{"formula": "film of AgInS2(110) [I-42d] on InGaAs2(112) [P-4m2] [zincblende (110)], lattice match 2", "xc": "HSE06 hybrid DFT", "remark": "not checked against measurements", "ΔEv (film relative to the substrate) [eV]": -0.92, "ΔEc (film relative to the substrate) [eV]": -0.05}
{"formula": "P63mc CdSe(11-20) on R-3m SrCN2(11-20)", "xc": "r2SCAN+rVV10 with HSE06 band edges", "ΔEv (film relative to the substrate) [eV]": 0.09, "ΔEc (film relative to the substrate) [eV]": -2.86}